Calculated properties

r2SCAN run on SnTa2Zr (space group Cmcm, no. 63) finished: plasma frequency = 3.91 eV, v_F,rms = 4.60 ×10⁵ m/s, figure of merit ρ_0λ = 15.7 ×10⁻¹⁶ Ω m², smallest intraband plasma frequency = 2.31 eV, highest plasma frequency ω_p in any direction = 4.86 eV, ρλ product along the best axis = 10.2 ×10⁻¹⁶ Ω m²
r2SCAN+rVV10 run on C12H7FeNO3S3 (space group P2_1, no. 4) finished: conduction-band effective mass = 2.90 m0
HSE03 run on ordered Ga0.5Al0.5N (space group R-3m, no. 166) finished: theoretical minimum direct band gap = 4.041 eV
r2SCAN with HSE06 band edges run on AuF4Li (space group C2/c, no. 15), Cl dopant on a F site (Cl_F), site 8f at 0.13 0.34 0.18 finished: luminescence band width at 300 K for capture of an electron by the defect with charge +1 = 0.52 eV
HSE06 run on β-Zn2V2O7 (space group C2/m), (110) surface, ending in O over O and Zn, from the bulk band edges finished: conduction band minimum below the vacuum level = 4.72 eV
r2SCAN+U run on Ni3O4Pb (space group P4/nmm, no. 129) finished: E_f = -1.13 eV atom⁻¹
PBEsol run on La2Nb25C27 (space group R-3m), far pair finished: DOS near E_F (about ±0.4 eV) = 0.370 states/eV per atom
r2SCAN run on In23PtSc8 (space group P4/mmm, no. 123) finished: magnetic moment per atom = 0.00 μB/atom